{"formula": "filled β-cristobalite-type CsTaN2", "sg": "Fd-3m", "xc": "optB88-vdW", "volume of the unit cell [Å³]": 712.5, "number of atoms in the cell": 32}
{"formula": "orthorhombic Cs4SeCl2", "sg": "Cmmm", "xc": "r²SCAN+rVV10", "volume of the conventional unit cell (14 atoms) [Å³]": 675.9, "volume per atom [Å³]": 48.28}
{"formula": "hexagonal Ta2GaB", "sg": "P6_3/mmc", "xc": "r2SCAN meta-GGA", "unit cell volume [Å³]": 118.7, "number of formula units Z": 2}
{"formula": "monoclinic TiMo", "sg": "C2/m", "xc": "r²SCAN+SOC", "cell volume (Z = 6) [Å³]": 191.3, "volume per atom [Å³]": 15.95}